| Formula | Symmetry | Method | Remark | Result |
|---|---|---|---|---|
| Nb₂Tl₅S₄Cl₉ | Immm | r²SCAN+rVV10 | - | gap slope with pressure -99.4 meV/GPa; theoretical gap slope with log volume 2.54 eV; theoretical least direct gap slope with log volume 2.49 eV; hydrostatic bulk modulus 25.5 GPa |
| HfAg₂Te₃ | P2₁/m | r²SCAN+rVV10 | - | gap slope with pressure -51.7 meV/GPa; theoretical gap slope with log volume 1.08 eV; theoretical least direct gap slope with log volume 1.16 eV; hydrostatic bulk modulus 20.9 GPa |
| Nb₂FeO₆ | P4₂/mnm | r²SCAN+U | - | gap slope with pressure -14.0 meV/GPa; theoretical gap slope with log volume 2.70 eV; theoretical least direct gap slope with log volume 2.54 eV; log moment slope with log volume 0.09; hydrostatic bulk modulus 194 GPa |
| Pr₃AsS₅Cl₂ | Cc | r2SCAN | 4f levels left out | gap slope with pressure -1.1 meV/GPa; theoretical gap slope with log volume 0.06 eV; theoretical least direct gap slope with log volume -0.09 eV; hydrostatic bulk modulus 56.5 GPa |